DFT results

At the r2SCAN+U level, Li3VSiO7C in P2_1/m shows an electron density of states mass of 30 m_e, an effective density of conduction states at 300 K of 4.2e+21 per cm³, a distance to the next conduction band of its spin of 0.00 eV, a hole density of states mass of 21 m_e, an effective density of valence states at 300 K of 2.4e+21 per cm³ and a distance to the next valence band of its spin of 0.08 eV.